Calculated properties

formula & symmetry & case & method & remark & result \\
\hline
corundum (aluminium oxide) & - & Cl_O-O_i & HSE & Cl_O–O_i(+5) can rearrange into a lower defect; Cl_O–O_i(+5) has rearranged away from the named sites; Cl_O–O_i(+5) may not be converged & total magnetisation (charge state +5) 0 Bohr magnetons \\
zinc-blende SiGe & - & V_Ge-O_i, ordered mixed crystal & HSE & v_Ge–O_i(-2) can rearrange into a lower defect; the host may rearrange around v_Ge–O_i(-2); v_Ge–O_i can rearrange into a lower defect & total magnetisation (charge state -2) 0 Bohr magnetons \\
HZO (HfZrO4) & Pc, no. 7 & La_Hf-Si_Hf, ordered mixed crystal & HSE & La_Hf–Si_Hf(-1) can rearrange into a lower defect & total magnetisation (charge state -1) 0 Bohr magnetons \\
monoclinic ZrO2 & P21/c & N on O's site next to N on O's site & HSE & another spin is within 0.1 eV & total magnetisation (charge state +2) 2 Bohr magnetons \\
A-type lanthanum(III) oxide & - & Sr_La-Zr_La & HSE & the host may rearrange around Sr_La–Zr_La(-1) & total magnetisation (charge state -1) 1 Bohr magnetons \\